DFT results

crystal; symmetry; case; theory; result
barium yttrium sulfide (BaY2S4); Pnma; XPS S 2p signal, reference: 2H-TaS2, in space group 194; r²SCAN; "binding energy from the valence band top 160.02 eV; binding energy shift -0.79 eV; initial state part of the shift -1.62 eV; screening part of the shift 0.83 eV"
BeP2 (beryllium diphosphide); C2/c; XPS Be 1s signal; HSE06; binding energy from the valence band top 110.90 eV